Calculated properties

r²SCAN+rVV10 gives triclinic MnCu4C2S2 (space group P1) a unit cell volume (72 atoms) of 1014 Å³ and a volume per atom of 14.08 Å³. DFT-r2SCAN gives orthorhombic Cu5AuAl2 (space group Pbam) a unit cell volume (16 atoms) of 206.4 Å³ and a volume per atom of 12.90 Å³. PET-OMat-S (machine-learned potential) gives tetragonal ZrHf2Mo (space group P4/mmm) a unit-cell volume (Z = 1) of 83.04 Å³. DFT-r2SCAN gives tetragonal NaNb3O4 (space group P-4m2) a volume of the unit cell of 88.08 Å³ and a number of atoms in the cell of 8. DFT-r2SCAN predicts that tetragonal Sc3TaPt12 (space group P4/mmm) has a volume of the conventional unit cell of 251.5 Å³, a number of formula units Z of 1 and a volume per atom of 15.72 Å³. DFT-r2SCAN gives cubic Mg2PdPt (space group Fm-3m) a cell volume V (Z = 4) of 248.8 Å³. r²SCAN+rVV10 predicts that hexagonal KBaP (space group P-62m) has a unit-cell volume (9 atoms) of 290.3 Å³. DFT-HSE06 gives monoclinic Be2HgZnS4 (space group Cm) a cell volume V of 293.3 Å³ and a number of atoms in the cell of 16. rev-vdW-DF2 gives trigonal ordered Ge0.25Si0.75C (space group P3m1) a cell volume V of 89.30 Å³ and a number of atoms in the cell of 8. DFT-PBEsol gives rhombohedral Y3InS6 (space group R3) a unit-cell volume (hexagonal axes, Z = 3) of 719.3 Å³ and a volume per atom of 23.98 Å³. PBE+D4 gives rhombohedral Sr2NH (space group R-3m) a cell volume (hexagonal axes, Z = 3) of 234.7 Å³. DFT-r2SCAN gives orthorhombic La2SeS2 (space group Pnma) a volume of the unit cell of 524.2 Å³ and a number of atoms in the cell of 20.